| formula | symmetry | case | expt. | method | remark | result |
|---|---|---|---|---|---|---|
| melilite-type Gd2Be2GeO7 | - | temperature: 300 K | - | DFT (r2SCAN) | - | lattice thermal conductivity (a) 5.6 W/(m K); lattice thermal conductivity (b) 5.6 W/(m K); lattice thermal conductivity (c) 7.0 W/(m K) |
| CdSnO3 (cadmium tin oxide) | P2_1/m, #11 | uniaxially strained by -2.25% along [010], zero transverse strain | - | DFT (PBEsol) | doubtful | mean electronic relative permittivity 4.547; long-wavelength refractive index (mean over directions) 2.132 |
| La8Co3Ag2 | P2/m | - | - | DFT (r2SCAN) | - | states at the Fermi level per eV per atom of its element (La 5d) 0.92; states at the Fermi level per eV per atom of its element (La 4f) 0.084; states at the Fermi level per eV per atom of its element (Co 3d) 0.37; states at the Fermi level per eV per atom of its element (Ag 4d) 0.051 |
| Ni2Si on top of Si(100), with segregated P | - | - | - | r²SCAN with HSE06 band edges | this method failed its lab check | electron barrier 0.52 eV; hole barrier 0.60 eV |
| SiAs4Se8 | F-43m, #216 | V_Si defect | - | r²SCAN+rVV10 with HSE06 band edges | - | zero phonon line (electron capture at charge -3) 0.76 eV; relaxation energy (electron capture at charge -3) 0.16 eV; emission peak if radiative (electron capture at charge -3) 0.60 eV; emission width at 300 K (electron capture at charge -3) 0.21 eV |
| USb (uranium antimonide) | Fm-3m, #225 | - | - | MS0 | - | net magnetic moment 1.34 μB per atom |
| Ni2ZnSi2 (nickel zinc silicide) | P-3m1, #164 | - | - | DFT (r2SCAN) | - | colour CIELAB (L*) 75; colour CIELAB (a*) -2; colour CIELAB (b*) -2; colour CIELAB (C*) 3 |
| Hf-Ir-Rh compound Hf4Ir3Rh3 | Cmmm, #65 | (1+1) SL | - | rSCAN | - | density of states within about 0.4 eV of the Fermi level 0.660 states/eV per atom |
| Ni-Pt compound Ni5Pt7 | C2, #5 | - | - | DFT (r2SCAN) | - | net magnetic moment 0.59 μB per atom |
| Ti-Cr-Al compound TiCrAl6 | P4/mmm, #123 | - | - | DFT (r2SCAN) | - | magnetisation 0.32 T; spin polarisation at Fermi level 5 % |
| Zr6Al7 | R-3m | - | - | DFT (r2SCAN) | - | shear modulus 90.0 GPa; Young's modulus 214 GPa; Poisson ratio 0.19; density 5.01 g/cm³; hydrostatic bulk modulus 116 GPa; universal anisotropy index 0.04 |
| Cu2BeGeSe4 | I-42m, #121 | - | - | DFT (r2SCAN) | - | density 5.36 g/cm³; energy above competing phases 36 meV/atom; cohesive energy 3.63 eV/atom |
| Cs2Ag2PaTe4 (cesium silver protactinium telluride) | C222, #21 | - | - | r²SCAN+rVV10 | - | hole mass (along a) 31 m_e |
| reidite (ZrSiO4) | - | N_O defect | - | r²SCAN with HSE06 band edges | further charges may be stable | transition level above valence band (0/-1) 2.56 eV; transition level below conduction band (0/-1) 3.42 eV |
| CsSn2Br5 (cesium tin bromide) | I4/mcm, #140 | - | - | r²SCAN+rVV10 | - | bulk modulus 14 GPa |
| AgTi4(PO4)6 | P-1, #2 | - | - | DFT (r2SCAN) | - | elastic constant (C11) 131 GPa; elastic constant (C12) 7.8 GPa; elastic constant (C13) 59.1 GPa; elastic constant (C22) 133 GPa; elastic constant (C23) 60.4 GPa; elastic constant (C33) 134 GPa |
| AgAl2O3Cl | Cm, #8 | - | - | DFT (PBEsol) | - | volume 14.4 Å³ per atom |
| RuSn | Pm-3m | - | - | DFT (r2SCAN) | - | unscreened plasma energy of free electrons 3.97 eV; lowest plasmon 18.40 eV; sunlight absorbed by an opaque piece 45 %; daylight through a 10 nm film 23 %; mean interband ε2 from 800 to 2500 nm 26 |
| Sr-Pd compound Sr2Pd | Pnma, #62 | - | - | DFT (r2SCAN) | - | absorption of a small sphere in water (400 to 700 nm) 34 μm²/μm³; absorption of a small sphere in water (700 to 1350 nm) 6.0 μm²/μm³ |
| MgGaAlSe4 (magnesium gallium aluminum selenide) | I-4, #82 | - | - | r²SCAN+rVV10 and r²SCAN | - | elastic constant (C16) 1.6 GPa |
| BaSr2CaTe4 (barium strontium calcium telluride) | P2/m, #10 | temperature: 300 K | - | r²SCAN+rVV10 | - | lattice thermal conductivity 4.5 W/(m K); isotopically pure lattice thermal conductivity 4.6 W/(m K); lattice thermal conductivity in 100 nm grains 3.0 W/(m K); lattice thermal diffusivity 4.1 mm²/s; isochoric heat capacity 1.09 MJ/(m³ K); heat capacity weighted anharmonic linewidth percent of frequency 1.5 |
| WO3 (tungsten oxide) | P2_1/c, #14 | +2.4% [001]/[010] shear strain | unstrained WO3 (monoclinic, P21/c): band gap = 2.8 eV | hybrid DFT (HSE06) | - | theoretical smallest direct gap 3.049 eV |
| Y2TeO6 | P2_12_12_1, #19 | - | - | DFT (r2SCAN) | - | rms displacement along one axis at 0 K (Y) 0.035 Å; rms displacement along one axis at 0 K (Te) 0.028 Å; rms displacement along one axis at 0 K (O) 0.056 Å |
| Tl2Hg2PdBr8 (thallium mercury palladium bromide) | C2/m, #12 | - | - | r²SCAN+rVV10 | - | energy above hull 0.0 meV/atom; cohesive energy 2.39 eV/atom; density 6.64 g/cm³; formation energy with spin-orbit coupling -0.628 eV/atom |